According to PBEsol, at 300 K with vibrations, on the crystal relaxed again in that, Ta (space group Im3̄m, #229) has a unit-cell volume (2 atoms) of 35.58 Å³ and a volume per atom of 17.79 Å³.
At the PET-OMAD-S (machine-learned potential) level, B19 PtV (space group Pmma, #51) shows a unit cell volume (Z = 2) of 55.04 Å³.
According to HSE06, WPd₈ intermetallic (space group I4/mmm, #139) has a conventional cell volume of 266.5 Å³ and a number of atoms in the cell of 18.
At the PBE level, h-WO₃ (space group P6/mmm, #191) shows a conventional cell volume (12 atoms) of 181.0 Å³.